Formula  Space group  Case  Method  Remark  Result
Mn-Fe-Al compound MnFe3Al4  P4/mmm, tetragonal  -  DFT-LDA  -  volume 11.4 Å³ per atom
non-crystalline Al26.1Si10.9Sc6.5O28.3N28.3  -  -  r²SCAN+rVV10  a learned potential made the glass; this method failed its lab check; its conductivities tend to be low  Allen-Feldman thermal conductivity (600 K) 1.61 W/(m K)
Ba3O  Cmme  -  r²SCAN+rVV10  -  resistivity times mean free path along worst axis 124 ×10⁻¹⁶ Ω m²; spin polarisation of current -4 %
rock salt ZrC(1 1 1)  Fm-3m, cubic  terminated by half a layer of Zr, with C beneath  r²SCAN  -  outer atoms move out from slab middle (Zr) -0.26 Å